## Bi2S3 (space group P63mc, No. 186)
r2SCAN+rVV10 results
unit-cell volume: 262.6 Å³
number of atoms in the cell: 10

## LaGaO3 (space group Pm-3m, No. 221)
PBE results
cell volume (5 atoms): 60.07 Å³
volume per atom: 12.01 Å³